SrPdO3 [Cmcm, No. 63]; SevenNet-0+D3(BJ) (machine-learned potential) (remark: doubtful: it relaxed to a cell whose proportions differ from the given one's by over 8%); bulk modulus K 128 GPa
Ba2HgBi2 [Cmc21, No. 36]; r2SCAN+rVV10; occupation n_6p per Bi atom 4.6; occupied Bi 6p band centre relative to EF -1.52 eV
Ba3Sc4O9 [R-3m, No. 166], Va_Sc center, Wyckoff position 6c at (0, 0, 0.28), growth conditions giving the defect its lowest formation energy; r2SCAN with HSE06 band edges (remark: further charges may be stable); ΔEf(q = +3) with the Fermi energy at the VBM 2.81 eV; ΔEf(q = +2) with the Fermi energy at the VBM 2.95 eV; ΔEf(q = +1) with the Fermi energy at the VBM 3.54 eV; ΔEf(q = 0) with the Fermi energy at the VBM 4.96 eV; ΔEf(q = -1) with the Fermi energy at the VBM 6.25 eV; ΔEf(q = -2) with the Fermi energy at the VBM 7.31 eV
CeFe4Sb12 [Im-3, No. 204]; r2SCAN; maximum local magnetic moment 1.18 μB; magnetization 0.00 T; absolute DOS spin polarization at EF 100 %
InCrO2 [C2/m, No. 12], +1.5% (010) biaxial strain, out-of-plane dimension fixed; r2SCAN; mean distance to the closest neighbouring atom 2.084 Å; minimum distance from In to its nearest neighbors 2.296 Å; maximum first-shell In–neighbour separation r_max 2.296 Å
CrMn2Si [Fm-3m, No. 225]; PBEsol; lowest zone-center optical phonon frequency (negative if imaginary) 177.7 cm⁻¹
Hf4CoGa3 [Pmm2, No. 25]; r2SCAN; principal component of the electric field gradient at the cobalt site 5.00 ×10²¹ V/m²; EFG asymmetry parameter η at the Co site 0.54; absolute value of the nuclear quadrupole coupling constant of cobalt 50.8 MHz; max. NQR freq. (Co) 10.6 MHz
LiSr2La2RuO8 [Imm2, No. 44]; r2SCAN; occupation n_2p per O atom 5.0; oxygen 2p band centre (filled states only, valence band top at zero) -2.45 eV
TiTaNbCo [F-43m, No. 216]; r2SCAN; bulk modulus K 183 GPa
Pd4Cu3Sb2 [C2/m, No. 12]; r2SCAN; volume-normalised absorption cross-section of a small spherical particle in water over 400–700 nm 22 μm²/μm³; volume-normalised absorption cross-section of a small spherical particle in water over 700–1350 nm 5.4 μm²/μm³
TaPt2Ni [I4/mmm, No. 139]; r2SCAN; ΔHf -0.69 eV/atom
Cu3Co3Se8 [R-3m, No. 166], double counting: fixed, bands: pbesol, kelvin: 600; PBEsol+DMFT at 600 K with a fixed double counting; percentage of magnetic-ion-derived states at the poorer edge of the DMFT gap Eg, reported as 0 if Eg is zero or set by a wide band 0.00 %